Computed values

With r²SCAN+rVV10, we obtain for C7H10CuO10 (P-1, No. 2) an average volume of copper atoms by Bader partitioning of 9.6 Å^3, an average volume of hydrogen atoms by Bader partitioning of 2.4 Å^3, an average volume of carbon atoms by Bader partitioning of 7.8 Å^3 and an average volume of oxygen atoms by Bader partitioning of 15.2 Å^3.
With r²SCAN+rVV10, we obtain for CsLiNp2Se4 (Cmcm) an average volume of cesium atoms by Bader partitioning of 36.1 Å^3, an average volume of lithium atoms by Bader partitioning of 3.5 Å^3, an average volume of neptunium atoms by Bader partitioning of 22.8 Å^3 and an average volume of selenium atoms by Bader partitioning of 37.3 Å^3.
Calculations on SrPdAl2 (Cmcm) with r2SCAN meta-GGA yield an average volume of strontium atoms by Bader partitioning of 20.6 Å^3, an average volume of palladium atoms by Bader partitioning of 34.2 Å^3 and an average volume of aluminum atoms by Bader partitioning of 17.6 Å^3.
With r²SCAN+U, we obtain for NiGa2CrO6 (C2/c) an average volume of nickel atoms by Bader partitioning of 8.5 Å^3, an average volume of gallium atoms by Bader partitioning of 8.5 Å^3, an average volume of chromium atoms by Bader partitioning of 6.9 Å^3 and an average volume of oxygen atoms by Bader partitioning of 12.1 Å^3.
Calculations on K4Pu3HfS8 (potassium plutonium hafnium sulfide) (R-3m, No. 166) with r²SCAN+rVV10 yield an average volume of potassium atoms by Bader partitioning of 20.8 Å^3, an average volume of plutonium atoms by Bader partitioning of 21.1 Å^3, an average volume of hafnium atoms by Bader partitioning of 13.0 Å^3 and an average volume of sulfur atoms by Bader partitioning of 31.4 Å^3.
With r2SCAN meta-GGA, we obtain for YCuMgSe3 (P21/m) an average volume of yttrium atoms by Bader partitioning of 15.4 Å^3, an average volume of copper atoms by Bader partitioning of 12.9 Å^3, an average volume of magnesium atoms by Bader partitioning of 6.0 Å^3 and an average volume of selenium atoms by Bader partitioning of 31.5 Å^3.
Calculations on TiAsSe (Immm) with r2SCAN meta-GGA yield an average volume of titanium atoms by Bader partitioning of 9.9 Å^3, an average volume of arsenic atoms by Bader partitioning of 21.3 Å^3 and an average volume of selenium atoms by Bader partitioning of 23.0 Å^3.
Calculations on the Sc-Ni-Al compound Sc3NiAl5 (P-62m, No. 189) with r2SCAN meta-GGA yield an average volume of scandium atoms by Bader partitioning of 12.1 Å^3, an average volume of nickel atoms by Bader partitioning of 26.0 Å^3 and an average volume of aluminum atoms by Bader partitioning of 19.2 Å^3.
With r²SCAN+rVV10, we obtain for DyK2SbTe4 (P2/m, No. 10) an average volume of potassium atoms by Bader partitioning of 22.5 Å^3, an average volume of dysprosium atoms by Bader partitioning of 18.1 Å^3, an average volume of antimony atoms by Bader partitioning of 25.1 Å^3 and an average volume of tellurium atoms by Bader partitioning of 47.9 Å^3.
With r2SCAN meta-GGA, we obtain for La2Ru4IrB4 (lanthanum ruthenium iridium boride) (Fmmm, No. 69) an average volume of lanthanum atoms by Bader partitioning of 19.5 Å^3, an average volume of ruthenium atoms by Bader partitioning of 16.0 Å^3, an average volume of iridium atoms by Bader partitioning of 19.7 Å^3 and an average volume of boron atoms by Bader partitioning of 8.9 Å^3.
Calculations on the Cr-Pt-Ga compound CrPtGa (Cm, No. 8) with r2SCAN meta-GGA yield an average volume of chromium atoms by Bader partitioning of 11.2 Å^3, an average volume of platinum atoms by Bader partitioning of 20.0 Å^3 and an average volume of gallium atoms by Bader partitioning of 12.5 Å^3.
Calculations on Cu2PdSiTe4 (I-42m) with r²SCAN+rVV10 yield an average volume of copper atoms by Bader partitioning of 16.4 Å^3, an average volume of palladium atoms by Bader partitioning of 23.6 Å^3, an average volume of silicon atoms by Bader partitioning of 17.4 Å^3 and an average volume of tellurium atoms by Bader partitioning of 33.0 Å^3.